The (110) surface of Ir3Co4Pt in P4mm (3.7 Å film) was studied in PBEsol+DMFT, where its largest lasting moment of a d shell in the paramagnet equals 1.590 μB, its largest instantaneous moment of a d shell equals 1.877 μB and its mass enhancement of the quasiparticles equals 3.230.
Be on Si's site next to P on C's site in 4H-SiC in P63mc was studied in r2SCAN, where its binding energy (positive if they attract) (Be_Si(0) + P_C(+1) → Be_Si–P_C(+1)) equals 1.19 eV, its binding energy (positive if they attract) (Be_Si(-1) + P_C(+1) → Be_Si–P_C(0)) equals 1.40 eV and its binding energy (positive if they attract) (Be_Si(-2) + P_C(+1) → Be_Si–P_C(-1)) equals 1.78 eV.
Within r2SCAN, AlGaCuV in Pmmm is found to have a plasma frequency of 4.15 eV, a rms Fermi velocity of 5.63 ×10⁵ m/s, a resistivity times mean free path of 18.0 ×10⁻¹⁶ Ω m², a lowest plasma frequency of 4.10 eV, a highest plasma frequency of 4.24 eV and a resistivity times mean free path along best axis of 17.0 ×10⁻¹⁶ Ω m².
Within r2SCAN+U, CaCoCmO4 in I4mm is found to have a net moment of 0.00 μB per formula unit.
Within r2SCAN, barium tin oxide (BaSnO3) in R-3 is found to have a mean Bader charge (Ba) of 1.59 e, a mean Bader charge (Sn) of 2.50 e and a mean Bader charge (O) of -1.36 e.
BiPd2La2 in P4/mbm was studied in r2SCAN+rVV10 (remark: metallic, and in good metals electrons carry most of the heat), where its bulk over shear modulus equals 3.65, its longitudinal sound speed equals 3.45 km/s, its transverse sound speed equals 1.54 km/s, its mean sound speed equals 1.74 km/s, its Debye temperature equals 177 K and its minimum lattice thermal conductivity equals 0.42 W/(m K).
Na3Ba24Ca46P47 in P31m was studied in r2SCAN, where its density equals 2.98 g/cm³, its energy above competing phases equals 25 meV/atom and its cohesive energy equals 3.87 eV/atom.
Within r2SCAN, Ga3CuMg3Ge2 in P-62m is found to have a volume of 17.4 Å³ per atom.